First-principles data

Calculations on Ga2AlP3 (Imm2) with MACE-MPA-0 (machine-learned potential) yield a mean atomic volume of 20.9 Å^3/atom.
Calculations on RbCuS (P63/mmc) with r²SCAN+rVV10 yield a mass per unit volume of 4.39 g/cm^3 and a cohesive energy of 3.49 eV per atom.